Simulation summary

Within DFT (r2SCAN), Li11TiP5 (Cm) is found to have a bulk modulus of 40 GPa.